Computed values

Task: estimate the r²SCAN result for tetragonal Pd₉Hf₂Mg (P4/mmm, tetragonal).
Answer: bulk modulus 170 GPa

Task: estimate the r²SCAN result for MgSc2F8 (C2/m).
Answer: bulk modulus 85 GPa

Task: estimate the r²SCAN result for tetragonal VYGe (P4/nmm, tetragonal).
Answer: bulk modulus 101 GPa

Q: What does r²SCAN give for Ta3Ge2 (P4/mbm)?
A: The bulk modulus is 204 GPa.

Task: estimate the r²SCAN result for Li9BaPd3 (C2/m).
Answer: bulk modulus 30 GPa

Q: What does r²SCAN give for rhombohedral Fe₄MnVSi₂ (R-3m, rhombohedral)?
A: The bulk modulus is 243 GPa.

Q: What does EAM (force field) give for orthorhombic AgW₃ (Immm, orthorhombic) (remark: doubtful: it relaxed to a cell whose proportions differ from the given one's by over 8%)?
A: The bulk modulus is 274 GPa.

Q: What does PBEsol give for monoclinic NbWGe₂Si₂ (Cm, monoclinic)?
A: The bulk modulus is 188 GPa.

Q: What does r²SCAN+rVV10 give for triclinic C₁₈H₄₆Cl₂N₂O₂Si₂ (P-1, triclinic)?
A: The bulk modulus is 12 GPa.

Q: What does r²SCAN give for CaPuO2I (P21/m)?
A: The bulk modulus is 43 GPa.

Task: estimate the PBEsol result for V3Co2Pd2Cu (P4/mmm).
Answer: bulk modulus 224 GPa

Task: estimate the r²SCAN+rVV10 result for triclinic C₁₄H₁₀N₂O (P-1, triclinic).
Answer: bulk modulus 14 GPa

Q: What does r²SCAN give for tetragonal Au₄PtSc₅ (P4/mmm, tetragonal)?
A: The bulk modulus is 123 GPa.

Q: What does PBEsol give for Sc2InTe (P63/mmc)?
A: The bulk modulus is 65 GPa.

Task: estimate the PET-MAD-S 1.6 (machine-learned potential) result for CaZnSn (F-43m).
Answer: bulk modulus 46 GPa

Q: What does r²SCAN+rVV10 give for rhombohedral YLiS₂ (R-3m, rhombohedral)?
A: The bulk modulus is 54 GPa.

Q: What does r²SCAN give for tetragonal Pt₂Sc₂La₂O (I4/mmm, tetragonal)?
A: The bulk modulus is 101 GPa.

Q: What does r²SCAN give for m-Al₁₃Co₄ (C2/m, monoclinic)?
A: The bulk modulus is 132 GPa.

Q: What does r²SCAN give for TiCo4Cu (F-43m)?
A: The bulk modulus is 177 GPa.

Task: estimate the r²SCAN+rVV10 result for trigonal HgP₂ (P-3m1, trigonal).
Answer: bulk modulus 34 GPa

Q: What does MACE-MPA-0 (machine-learned potential) give for monoclinic MnSnO₄ (P2₁/c, monoclinic)?
A: The bulk modulus is 158 GPa.

Task: estimate the r²SCAN result for orthorhombic Zn₃AuBa₄ (Pmm2, orthorhombic).
Answer: bulk modulus 24 GPa

Q: What does r²SCAN give for tetragonal Ag₂Ba₂SeSF₂ (P4mm, tetragonal)?
A: The bulk modulus is 55 GPa.

Task: estimate the r²SCAN result for monoclinic HfSc₅N₄ (C2/m, monoclinic).
Answer: bulk modulus 152 GPa

Task: estimate the r²SCAN result for tetragonal Pt₂RhMn (P4/mmm, tetragonal).
Answer: bulk modulus 224 GPa

Q: What does r²SCAN give for tetragonal La₅Si₂As (I4/mcm, tetragonal)?
A: The bulk modulus is 55 GPa.

Q: What does r²SCAN give for cubic Cr₂AlS₄ (Fd-3m, cubic)?
A: The bulk modulus is 89 GPa.

Q: What does r²SCAN give for hexagonal Ir₆MnCr (P-6m2, hexagonal)?
A: The bulk modulus is 293 GPa.

Task: estimate the HSE06 result for monoclinic ZnCaAs (C2/m, monoclinic).
Answer: bulk modulus 53 GPa

Task: estimate the r²SCAN result for monoclinic W₂InNaO₈ (P2/c, monoclinic).
Answer: bulk modulus 94 GPa

Task: estimate the r²SCAN result for orthorhombic Ni₄SiB (Pnma, orthorhombic).
Answer: bulk modulus 236 GPa

Task: estimate the r²SCAN result for Ti3AlC4 (Pm-3m).
Answer: bulk modulus 246 GPa